Simulation summary

monoclinic Ir2Ni6GeSi7 (space group Pm)
functional: r2SCAN
unit-cell volume: 204.4 Å³
number of formula units Z: 1

orthorhombic ReMo3S8 (space group Imm2)
functional: PBE+D3(BJ)
unit cell volume (Z = 2): 412.2 Å³

hexagonal YZnGa (space group P6_3mc)
functional: revTPSS
volume of the conventional unit cell (6 atoms): 116.9 Å³
volume per atom: 19.48 Å³

WMoS2Se2 (space group P-6m2)
functional: GFN1-xTB (tight binding)
cell volume (6 atoms): 109.3 Å³
volume per atom: 18.21 Å³

uvarovite garnet Ca3Cr2Si3O12
functional: LAK
volume of the unit cell (160 atoms): 1755 Å³

triclinic C52H62Si2 (space group P-1)
functional: rVV10
remark: doubtful: the cell isn't fully relaxed
cell volume (Z = 1): 1054 Å³

tetragonal barium disulfide (space group I4/mcm)
functional: r²SCAN+rVV10
unit cell volume (12 atoms): 327.1 Å³

orthorhombic Ge3Si2C3 (space group Fmm2)
functional: r2SCAN
cell volume V (Z = 4): 427.7 Å³
volume per atom: 13.37 Å³